Calculated properties

Task: estimate the PET-OMat-S (machine-learned potential) result for cubic GaFe (space group Pm-3m, No. 221).
Answer: volume of the conventional unit cell 24.23 Å³ and number of atoms in the cell 2

Q: What does OFR2 give for YTiSi (space group P4/nmm)?
A: The unit cell volume is 121.1 Å³ and the number of atoms in the cell is 6.

Q: What does PBE give for trigonal AlCuAg2 (space group P3m1, No. 156)?
A: The unit cell volume (4 atoms) is 63.57 Å³.

Task: estimate the OFR2 result for rhombohedral MgPb4S4Se (space group R-3m, No. 166).
Answer: unit cell volume (hexagonal axes) 738.1 Å³, number of formula units Z 3 and volume per atom 24.60 Å³

Task: estimate the r2SCAN result for tetragonal BeNi5KAs2 (space group P4/mmm, No. 123).
Answer: unit cell volume (Z = 1) 135.3 Å³ and volume per atom 15.03 Å³

Q: What does revTPSS give for C15 Al2Lu?
A: The unit cell volume (24 atoms) is 417.5 Å³.

Task: estimate the PBEsol result for tetragonal SnHg2S2Te (space group I4/mmm, No. 139).
Answer: cell volume 289.6 Å³, number of atoms in the cell 12 and volume per atom 24.13 Å³

Q: What does AM05 give for hexagonal MoC2 (space group P6222, No. 180)?
A: The cell volume is 76.32 Å³, the number of formula units Z is 3 and the volume per atom is 8.480 Å³.

Q: What does HSE06 give for FeRuRhGe (space group F-43m)?
A: The cell volume (16 atoms) is 213.8 Å³ and the volume per atom is 13.36 Å³.

Q: What does PBE give for tetragonal AlYN2 (space group P4/mmm, No. 123)?
A: The conventional cell volume is 48.86 Å³ and the number of atoms in the cell is 4.

Task: estimate the r2SCAN result for monoclinic Ni3SrSb2 (space group C2/m, No. 12).
Answer: unit cell volume (Z = 6) 669.6 Å³

Task: estimate the PBE result for cubic ZrSrO3 (space group Pm-3m, No. 221).
Answer: volume of the conventional unit cell 72.77 Å³, number of formula units Z 1 and volume per atom 14.55 Å³

Q: What does PET-OMat-S (machine-learned potential) give for orthorhombic Hf3ScN (space group Cmcm, No. 63)?
A: The unit-cell volume is 370.6 Å³, the number of atoms in the cell is 20 and the volume per atom is 18.53 Å³.

Q: What does r2SCAN+SOC give for tetragonal Al2Ta2Ti (space group P4/mbm, No. 127)?
A: The unit cell volume is 167.5 Å³ and the number of formula units Z is 2.

Q: What does PBE0 give for trigonal Ga15CoSi16O48 (space group P31m, No. 157)?
A: The unit cell volume is 915.2 Å³ and the number of formula units Z is 1.

Task: estimate the r2SCAN+rVV10 result for orthorhombic GeIrF8 (space group Pca21, No. 29).
Answer: unit cell volume (Z = 8) 960.0 Å³ and volume per atom 12.00 Å³